Calculated properties

* P21/c Ba3P14(011) on Pmc21 AlInN2(110) [wurtzite (10-10)]: r²SCAN+rVV10 with HSE06 band edges valence band offset ΔE_v (positive if lower in the substrate) 1.51 eV, conduction band offset ΔE_c (positive if lower in the substrate) 1.43 eV